DFT results

[r²SCAN] KOsF₆ [R3̄m, #166]: a-axis length = 7.520 Å, length of lattice vector c = 7.336 Å, D_calc = 4.761 g/cm^3, average nearest-neighbor distance = 2.014 Å, mean bond length at the K site for 12-fold coordination = 2.888 Å
[r2SCAN+U+rVV10] RbMnInI4 [P21/m]: EFG Vzz (Rb) = -2.15 ×10²¹ V/m², quadrupole asymmetry parameter for rubidium = 0.47, absolute value of eQV_zz/h at the rubidium nucleus = 6.93 MHz, highest nuclear quadrupole resonance frequency of rubidium = 3.59 MHz, EFG Vzz (Mn) = 1.39 ×10²¹ V/m², quadrupole asymmetry parameter for manganese = 0.58
[r²SCAN] Mg₃HfIn₄ [I4/mmm, #139]: R(450 nm) = 70 %, R(550 nm) = 67 %, R(633 nm) = 65 %, R(650 nm) = 65 %
[r2SCAN+U] Fr2BiCu3F11 [Pm]: formation energy from the elements = -2.31 eV atom⁻¹